Within SCAN, SrCu2O2 [I41/amd] is found to have a volume of 14.4 Å³/atom.

Within DFT-r2SCAN, Cu<sub>4</sub>La<sub>2</sub>SnZn [No. 164] is found to have a quadrupole coupling size (Zn) of 31.3 MHz, a highest NQR line (Zn) of 9.38 MHz, a field gradient Vzz (Sn) of -2.99 ×10²¹ V/m² and a field gradient's asymmetry (Sn) of 0.00.

Within r2SCAN+U, CuFeO<sub>6</sub>Y<sub>2</sub>(010) surface [No. 14] (top layer 2 O, then Y) is found to have a surface energy of 1.41 J/m2.

Au<sub>3</sub>InSb [No. 63] was studied in DFT-r2SCAN, where its resistivity times mean free path along worst axis equals 35.6 ×10⁻¹⁶ Ω m².

Within DFT-r2SCAN, Ba<sub>4</sub>Nb<sub>3</sub>O<sub>12</sub>V [No. 229] is found to have a Curie temperature of 229 K, a mean field temperature of 290 K, a Curie Weiss temperature of 290 K and a magnon bandwidth of 138 meV.

Cs2NbI6 [Fm-3m] (+2.4% biaxial strain in the (110) plane) was studied in PBEsol+DMFT, where its largest lasting moment of a d shell in the paramagnet equals 1.001 μB and its largest instantaneous moment of a d shell equals 1.744 μB.

Ag<sub>2</sub>La [No. 191] was studied in DFT-r2SCAN, where its states at the Fermi level equals 0.77 per eV per atom.

Ga<sub>2</sub>Nb [No. 141] was studied in DFT-r2SCAN, where its mean Bader charge (Nb) equals 0.74 e and its mean Bader charge (Ga) equals -0.37 e.

InGaAl8As4P6 [Pm] (-1.5% biaxial strain in the (001) plane) was studied in evGW@r2SCAN, where its theoretical band gap equals 1.96 eV.

C<sub>17</sub>H<sub>17</sub>BrClNO<sub>3</sub> [No. 2] was studied in r2SCAN+rVV10 shifted to the HSE06 gap, where its onset of direct absorption at 1 per μm equals 3.94 eV, its theoretical onset above band gap equals 0.21 eV, its onset of direct absorption at 10 per μm equals 4.51 eV, its direct absorption at 589 nm equals 0.00 per μm and its efficiency of an ideal solar cell 0.5 μm thick by direct absorption equals 0.1 %.

Within DFT-r2SCAN, Zr2AlSb3 [P-4m2] (remark: metallic, and in good metals electrons carry most of the heat) is found to have an electronic thermal conductivity by Wiedemann Franz at 300 K of 24 W/(m K), a bulk over shear modulus of 1.47, a longitudinal sound speed of 5.14 km/s, a transverse sound speed of 3.07 km/s, a mean sound speed of 3.40 km/s, a Debye temperature of 358 K and a minimum lattice thermal conductivity of 0.78 W/(m K).

A neutral Ni vacancy defect (Vac<sub>Ni</sub>) in L21 Ni<sub>2</sub>ScSn (Ni-rich conditions) was studied in DFT-r2SCAN, where its formation energy equals 0.10 eV.